Calculated properties

We ran r2SCAN+rVV10 on InPdTe4 [#10] and found that its exfoliation energy is 37.4 meV/Å^2 and its exfoliation energy per unit area without the van der Waals term is 20.6 meV/Å^2.
When ZrCl2 [#160] is calculated with r2SCAN+rVV10, the exfoliation energy is 16.6 meV/Å^2, the E_exf per atom is 55 meV per atom, the ionisation energy of the monolayer is 4.20 eV and the χ (monolayer) is 3.01 eV.
We ran r2SCAN+rVV10 on SbAsTeSe2 [R3m] and found that its exfoliation energy is 21.5 meV/Å^2, its E_exf per atom is 59 meV per atom, its electrostatic potential step across the monolayer is 0.53 eV and its overall nucleus-to-nucleus thickness of the 2D sheet is 6.73 Å.
When Au3(AsF6)2F6 [P21/c] is calculated with r2SCAN+rVV10, the exfoliation energy is 19.5 meV/Å^2, the E_exf per atom is 34 meV per atom, the E_exf (unrelaxed layer) is 24.6 meV/Å^2 and the ionisation energy of the monolayer is 9.38 eV.
We ran r2SCAN+U+rVV10 on VSn2F6 [#12] and found that its exfoliation energy is 23.6 meV/Å^2, its E_exf per atom is 77 meV per atom and its E_exf (unrelaxed layer) is 31.5 meV/Å^2.
When La(NO3)3 [P21/c] is calculated with r2SCAN+rVV10, the exfoliation energy is 13.7 meV/Å^2, the E_exf per atom is 17 meV per atom, the ionisation energy of the monolayer is 8.56 eV, the χ (monolayer) is 4.67 eV and the overall nucleus-to-nucleus thickness of the 2D sheet is 9.61 Å.
We ran r2SCAN+rVV10 on PdMn2Te6 [#162] and found that its exfoliation energy is 26.4 meV/Å^2, its E_exf per atom is 120 meV per atom, its monolayer DOS at EF is 0.45 per eV per atom, its monolayer work function is 4.81 eV and its net magnetisation M of the isolated layer is 6.26 μB per formula unit.
When IrMgBa2 [#160] is calculated with r2SCAN+rVV10, the exfoliation energy is 25.4 meV/Å^2, the E_exf per atom is 115 meV per atom, the monolayer DOS at EF is 0.43 per eV per atom, the monolayer work function is 2.59 eV and the overall nucleus-to-nucleus thickness of the 2D sheet is 4.16 Å.
When CuHP2O6 [C2/c] is calculated with r2SCAN+rVV10, the exfoliation energy is 19.9 meV/Å^2, the E_exf per atom is 46 meV per atom, the ionisation energy of the monolayer is 6.04 eV and the χ (monolayer) is 3.12 eV.
When BaZn [R-3m] is calculated with r2SCAN+rVV10, the exfoliation energy is 26.1 meV/Å^2, the E_exf per atom is 122 meV per atom, the monolayer DOS at EF is 0.45 per eV per atom, the monolayer work function is 2.38 eV and the overall nucleus-to-nucleus thickness of the 2D sheet is 4.13 Å.
When Zr2VTe6 [C2/m] is calculated with r2SCAN+rVV10, the exfoliation energy is 21.8 meV/Å^2, the E_exf per atom is 96 meV per atom, the exfoliation energy from a more stable stacking is 22.1 meV/Å^2, the monolayer DOS at EF is 0.21 per eV per atom and the monolayer work function is 5.30 eV.
When NiCa2 [#62] is calculated with r2SCAN+rVV10, the exfoliation energy is 60.6 meV/Å^2, the E_exf per atom is 239 meV per atom, the monolayer DOS at EF is 0.47 per eV per atom, the monolayer work function is 2.99 eV and the net magnetisation M of the isolated layer is 0.11 μB per formula unit.
When GeTe [#62] is calculated with r2SCAN+rVV10, the exfoliation energy is 24.4 meV/Å^2 and the exfoliation energy per unit area without the van der Waals term is 9.8 meV/Å^2.
We ran r2SCAN+rVV10 on GdB [R-3m] and found that its exfoliation energy is 113.6 meV/Å^2 and its exfoliation energy per unit area without the van der Waals term is 94.35 meV/Å^2.
When Ge3TaSb23Se43 [#146] is calculated with r2SCAN+rVV10, the exfoliation energy is 6.0 meV/Å^2, the ionisation energy of a free-standing layer is 5.55 eV, the total magnetic moment per area of an isolated single layer is 0 μB per nm², the calculated monolayer Eg,dir − Eg is 0.07 eV and the calculated band gap increase from bulk to freestanding monolayer is 0.05 eV.
We ran r2SCAN+rVV10 on NaCHN4·H2O [#51] and found that its exfoliation energy is 54.6 meV/Å^2, its E_exf per atom is 99 meV per atom, its ionisation energy of the monolayer is 6.69 eV, its χ (monolayer) is 1.15 eV and its overall nucleus-to-nucleus thickness of the 2D sheet is 4.98 Å.
When Au2SiS3 [Cmc21] is calculated with r2SCAN+rVV10, the exfoliation energy is 20.4 meV/Å^2, the E_exf per atom is 78 meV per atom and the ionisation energy of the monolayer is 5.60 eV.
When BiTeSe [#12] is calculated with r2SCAN+rVV10, the exfoliation energy is 35.4 meV/Å^2, the E_exf per atom is 195 meV per atom and the ionisation energy of the monolayer is 4.62 eV.
We ran r2SCAN+rVV10 on BTe [#194] and found that its exfoliation energy is 17.4 meV/Å^2 and its exfoliation energy per unit area without the van der Waals term is 2.53 meV/Å^2.
We ran r2SCAN+rVV10 on Au2Se [#129] and found that its exfoliation energy is 25.3 meV/Å^2, its E_exf per atom is 137 meV per atom, its ionisation energy of the monolayer is 4.95 eV and its χ (monolayer) is 4.05 eV.
We ran r2SCAN+rVV10 on Na12C5N10 [#12] and found that its exfoliation energy is 32.4 meV/Å^2 and its exfoliation energy per unit area without the van der Waals term is 27.2 meV/Å^2.
When ReLi2Br6 [#162] is calculated with r2SCAN+rVV10, the exfoliation energy is 12.8 meV/Å^2 and the exfoliation energy per unit area without the van der Waals term is 1.93 meV/Å^2.
When NbTe2 [#164] is calculated with r2SCAN+rVV10, the exfoliation energy is 24.0 meV/Å^2, the E_exf per atom is 94 meV per atom, the monolayer DOS at EF is 0.48 per eV per atom, the monolayer work function is 4.69 eV and the net magnetisation M of the isolated layer is 0.47 μB per formula unit.
We ran r2SCAN+rVV10 on IrCr2Te6 [#12] and found that its exfoliation energy is 28.5 meV/Å^2, its E_exf per atom is 124 meV per atom, its E_exf (unrelaxed layer) is 38.4 meV/Å^2, its monolayer DOS at EF is 0.43 per eV per atom and its monolayer work function is 5.38 eV.